YPt2Ge (P63/mmc), neutral Pt vacancy, 32-atom cell
functional: MGGAC
density of states within about 0.4 eV of the Fermi level: 0.397 states/eV per atom

TiFeNiIr (Pmmm)
functional: r²SCAN
electrons per atom (filled shells, Ir 5d): 8.1
band centre from the Fermi level (filled shells, Ir 5d): -3.35 eV

barium tungsten oxide-II, (001)-oriented surface, terminated by O over 2 O
functional: r²SCAN
tensile surface stress averaged over directions: 0.2 N/m

Pd6In5Ga (Cmmm)
functional: r²SCAN
electrons per atom (filled shells, Pd 4d): 9.4
band centre from the Fermi level (filled shells, Pd 4d): -3.40 eV
electrons per atom (filled shells, In 5s): 1.0
band centre from the Fermi level (filled shells, In 5s): -6.83 eV
electrons per atom (filled shells, In 5p): 2.1
band centre from the Fermi level (filled shells, In 5p): -3.95 eV

cubic strontium difluoride
functional: r²SCAN
gap slope with pressure: 73.6 meV/GPa
calculated gap slope with log volume: -5.47 eV
calculated least direct gap slope with log volume: -5.36 eV
hydrostatic bulk modulus: 74.4 GPa
expt.: bulk modulus 70.09 GPa (fluorite, 298 K, isothermal, ultrasonic pulse)

PbPdNa (Fmmm)
functional: r²SCAN
mean Bader basin volume (Na): 10.3 Å³
mean Bader basin volume (Pd): 24.8 Å³
mean Bader basin volume (Pb): 31.9 Å³

AgPdHf (Cmcm)
functional: r²SCAN
energy of formation: -0.5 eV per atom

Ga₄CuPt₃Y₂ (P4̄m2)
functional: r²SCAN
states at the Fermi level: 0.52 per eV per atom

In₈AgSr₂ (P4/mmm)
functional: r²SCAN
bulk modulus: 41 GPa

rutile stannic oxide (P4₂/mnm), C_O defect
functional: HSE06
net spin moment (charge +2): 0 μB
net spin moment (charge -1): 1 μB

SnCu₂Sr₂ (C2/c)
functional: r²SCAN
states at the Fermi level: 0.18 per eV per atom

Nb₃TaCN₃ (P3m1)
functional: SevenNet-0 (machine-learned potential)
lowest optical phonon at the zone centre (negative if imaginary): 29.92 cm⁻¹

BaCuSi2 (Cmcm)
functional: r²SCAN+D4
energy of formation: -0.3 eV per atom

I41md TaP(001) on P-4m2 CdZnTe2(100) [zincblende (110)]
functional: r²SCAN+rVV10
shortest distance across: 2.82 Å

pyrite-type CdSe₂
functional: Boltzmann equation in r²SCAN+rVV10
share of the lattice thermal conductivity that is tunnelling between modes at 300 K by the Boltzmann equation in r2SCAN: 13.08 %
ratio of the best direction's lattice thermal conductivity to the worst's at 300 K by the Boltzmann equation in r2SCAN: 1.00
lattice thermal conductivity in its worst direction at 300 K by the Boltzmann equation in r2SCAN: 1.70 W/(m K)
mean width of the phonons, as a share of their frequency, at 300 K by the Boltzmann equation in r2SCAN: 4.29 %
mean lattice thermal conductivity at 300 K by the Boltzmann equation in r2SCAN: 1.70 W/(m K)
mean lattice thermal conductivity in r2SCAN with dispersion forces at 300 K in grains of 20 nm: 0.893 W/(m K)

C₆H₃FeN₂O₅ (C2/c)
functional: r²SCAN+rVV10
net moment: 0.0 μB per atom

AuBa₈P₅ (I4̄)
functional: r²SCAN+rVV10
shear modulus: 20.1 GPa
Young's modulus: 50.5 GPa
Poisson ratio: 0.26
density: 5.19 g/cm³
hydrostatic bulk modulus: 34.8 GPa
universal anisotropy index: 0.44

NbBaSbO₆ (P3̄1c), evaluated at temperature T = 600 K
functional: r²SCAN
median free path (heat carriers): 6.6 nm
median speed (heat carriers): 2.6 km/s
median lifetime (heat carriers): 2.7 ps

Ca₂Ga₂SiO₈H₂ (I4̄2m)
functional: r²SCAN
largest Pockels coefficient: 1.12 pm/V
largest n3r: 5.47 pm/V
largest n3r over the permittivity along the field: 0.72 pm/V

W3Se2Te4 (P3m1), -1.6% uniaxial strain along [1-100]
functional: SCAN
mean electron mass: 0.41 electron masses

In₂K₆NHS₅ (P1)
functional: r²SCAN+rVV10
volume: 27 Å³ per atom

RuBiO₄ (Pc)
functional: r²SCAN
mean Bader basin volume (Bi): 16.8 Å³
mean Bader basin volume (Ru): 10.2 Å³
mean Bader basin volume (O): 12.2 Å³

PdTa₃Si₃ (C2/m)
functional: MACE-MPA-0 (machine-learned potential)
remark: without LO-TO splitting
top optical phonon: 460 cm⁻¹

Sr4BiS2 (Cmcm)
functional: r²SCAN+rVV10
energy above hull: 68 meV/atom
cohesive energy: 4.13 eV/atom
density: 4.50 g/cm³
formation energy with spin-orbit coupling: -1.764 eV/atom

Rh3Zn8 (C2/m)
functional: r²SCAN
energy of formation: -0.4 eV per atom

VMo₃S₈ (Cmcm)
functional: MS-PBEl
remark: doubtful: it includes the strain energy of another functional's geometry
energy of formation: -0.8 eV per atom

CuNb₂P (P2₁/m)
functional: r²SCAN
plasma frequency: 2.47 eV
rms Fermi velocity: 3.32 ×10⁵ m/s
resistivity times mean free path: 29.6 ×10⁻¹⁶ Ω m²
lowest plasma frequency: 2.13 eV
highest plasma frequency: 2.71 eV
resistivity times mean free path along best axis: 27.0 ×10⁻¹⁶ Ω m²

vacancy-ordered double perovskite rubidium hexabromostannate(IV), conduction electrons
functional: r²SCAN + SOC
Seebeck coefficient at 300 K (doping 1e+18 per cm³): -356 μV/K
Seebeck coefficient at 300 K (doping 1e+19 per cm³): -171 μV/K
Seebeck coefficient at 300 K (doping 1e+20 per cm³): -50 μV/K

GaCa₃As₃ (P6₃/m)
functional: r²SCAN+rVV10
elastic constant (C11): 80.6 GPa
elastic constant (C12): 31.9 GPa
elastic constant (C13): 16.1 GPa
elastic constant (C33): 97.4 GPa
elastic constant (C44): 19.4 GPa

MoNbN₂ (P6₃/mmc)
functional: HSE06
calculated band gap: 0.0 eV

Zr₃P (P4₂/n), (310)-oriented surface
functional: r²SCAN
work function: 3.2 eV

MoCa₂O₅ (P2₁/c), NM calculation
functional: r²SCAN
density: 4.18 g/cm³
cohesive energy: 5.81 eV/atom